Computed values

According to PET-MAD-S 1.6+D3(BJ) (machine-learned potential), beta-silicon nitride has a volume of the conventional unit cell of 144.3 Å³ and a number of formula units Z of 2. At the HSEsol+SOC level, the Ta-Pd compound Ta2Pd (P4/nmm, No. 129) shows a volume of the conventional unit cell (6 atoms) of 99.11 Å³. According to DFT-PBE, Cd4Ni2Se3Te3 (Pm, No. 6) has a volume of the conventional unit cell of 345.1 Å³ and a number of atoms in the cell of 12. At the DFT-r2SCAN level, Ba2Ge3Rh2Si3 (C2, No. 5) shows a volume of the conventional unit cell of 406.4 Å³, a number of formula units Z of 2 and a volume per atom of 20.32 Å³.